formula	symmetry	functional	result
La$_{2}$NBr$_{2}$	#164	r2SCAN+D3(BJ)	volume of the conventional unit cell 131.4 Å³; number of atoms in the cell 5
Zn$_{4}$S$_{3}$Se	#156	Stillinger-Weber (force field)	volume of the conventional unit cell (8 atoms) 164.8 Å³
Ba$_{3}$Ca$_{4}$Pt	#166	GGA-PBEsol	volume of the conventional unit cell (hexagonal axes, Z = 3) 1030 Å³
Pt$_{5}$Cu	#187	GGA-PBEsol	volume of the conventional unit cell (6 atoms) 87.48 Å³; volume per atom 14.58 Å³
HgZnO$_{2}$	#156	MACE-MPA-0 (machine-learned potential)	volume of the conventional unit cell 181.6 Å³; number of formula units Z 3; volume per atom 15.13 Å³
Cr$_{3}$W$_{3}$Pt$_{2}$	#155	SevenNet-0 (machine-learned potential)	volume of the conventional unit cell (hexagonal axes, Z = 3) 349.8 Å³; volume per atom 14.58 Å³
Ti$_{2}$CrGa$_{2}$	#127	r²SCAN	volume of the conventional unit cell (10 atoms) 159.3 Å³
LaHI$_{2}$	#160	rVV10	volume of the conventional unit cell (hexagonal axes, 12 atoms) 364.9 Å³
KLaHf$_{2}$O$_{6}$	#12	r2SCAN-L	volume of the conventional unit cell (20 atoms) 374.3 Å³
KLaFeO$_{4}$	#129	r2SCAN+U	volume of the conventional unit cell (14 atoms) 194.2 Å³
CsLuHgTe$_{3}$	#63	r2SCAN+rVV10	volume of the conventional unit cell (Z = 4) 860.2 Å³
SnPbSi$_{2}$Se$_{6}$	#149	r2SCAN+rVV10	volume of the conventional unit cell (10 atoms) 270.6 Å³
Ta$_{3}$NbS$_{10}$	#25	revPBE	volume of the conventional unit cell 348.5 Å³; number of formula units Z 1; volume per atom 24.89 Å³
Li$_{2}$TaNbO$_{6}$	#15	GGA-PBEsol	volume of the conventional unit cell (40 atoms) 477.1 Å³
cubic AlP	-	r²SCAN	volume of the conventional unit cell (8 atoms) 164.5 Å³
Al$_{2}$B	#187	r²SCAN	volume of the conventional unit cell (3 atoms) 48.00 Å³; volume per atom 16.00 Å³
Al2GeSiO7	Cm	MACE-MPA-0 (machine-learned potential)	volume of the conventional unit cell (Z = 2) 237.1 Å³; volume per atom 10.78 Å³
Eu$_{2}$AlGe$_{3}$	#62	PBE+U	volume of the conventional unit cell 602.6 Å³; number of atoms in the cell 24
SrCaZrRuO$_{6}$	#47	GGA-PBEsol	volume of the conventional unit cell (Z = 1) 127.4 Å³
CoP$_{2}$	#14	PET-MAD-S 1.6+D3(BJ) (machine-learned potential)	volume of the conventional unit cell (12 atoms) 153.4 Å³; volume per atom 12.78 Å³
Ga$_{3}$AlP$_{4}$	#8	r²SCAN	volume of the conventional unit cell (16 atoms) 324.8 Å³
alpha-quartz SiO$_{2}$	-	LDA	volume of the conventional unit cell 103.0 Å³; number of atoms in the cell 9
SrFeO3	C2/m	r²SCAN	volume of the conventional unit cell 484.0 Å³; number of formula units Z 8; volume per atom 12.10 Å³
GeCSi4N8	R3m	GFN1-xTB (tight binding)	volume of the conventional unit cell (hexagonal axes) 391.5 Å³; number of formula units Z 3
Cs$_{2}$Li$_{4}$Ac$_{2}$BiSb$_{3}$	#8	PET-MAD-S 1.6 (machine-learned potential)	volume of the conventional unit cell 826.2 Å³; number of formula units Z 2
LaLuO$_{3}$	#164	SevenNet-0 (machine-learned potential)	volume of the conventional unit cell 145.0 Å³; number of atoms in the cell 10
La$_{2}$Ni$_{4}$P$_{3}$	#119	r2SCAN+rVV10	volume of the conventional unit cell 291.0 Å³; number of atoms in the cell 18
Hf$_{2}$PS$_{2}$Cl	#6	PBE+D3(BJ)	volume of the conventional unit cell (Z = 1) 131.6 Å³; volume per atom 21.93 Å³
Cs4LiNp3O12	I4/mmm	r2SCAN+U	volume of the conventional unit cell (Z = 2) 684.8 Å³
AlB2-type CaSi$_{2}$	-	GGA-PBEsol	volume of the conventional unit cell 59.39 Å³; number of atoms in the cell 3
SrCaAl2O6	P4/mmm	MACE-MPA-0 (machine-learned potential)	volume of the conventional unit cell 111.7 Å³; number of formula units Z 1
AuCuIn	#139	GGA-PBEsol	volume of the conventional unit cell 209.2 Å³; number of atoms in the cell 12